| Crystal | Symmetry | Functional | Remark | Energy of mixing from KCaBr3 and KCaI3 in the R-3 structure [meV/atom] |
|---|---|---|---|---|
| K$_2$Ca$_2$I$_5$Br | P1 | DFT-LDA | doubtful: it includes the strain energy of another functional's geometry | 3.111 |